DFT results

| Compound | Space group | Functional | Result |
|---|---|---|---|
| SrPdSn | Pnma | r²SCAN | cell volume 297.6 Å³; number of formula units Z 4 |
| SrGa2H2 | No. 164 | optB88-vdW | unit-cell volume 79.00 Å³; number of formula units Z 1 |
| Ag2ZnTiSe4 | No. 5 | r²SCAN | unit cell volume 400.8 Å³; number of atoms in the cell 16 |
| Ta2Ni3Rh | No. 166 | SevenNet-l3i5 (machine-learned potential) | conventional cell volume (hexagonal axes) 247.8 Å³; number of formula units Z 3 |
| SnGe4Pb | No. 156 | r²SCAN | conventional cell volume 166.9 Å³; number of atoms in the cell 6 |
| HgAuPS4 | No. 5 | r²SCAN+D4 | conventional cell volume (14 atoms) 344.5 Å³; volume per atom 24.61 Å³ |
| NaLaS2 (sodium lanthanum disulfide) | No. 166 | r²SCAN+rVV10 | volume of the conventional unit cell (hexagonal axes, 24 atoms) 613.9 Å³ |
| HfZr2NbS8 | No. 12 | DFT-LDA | unit-cell volume 480.1 Å³; number of formula units Z 2 |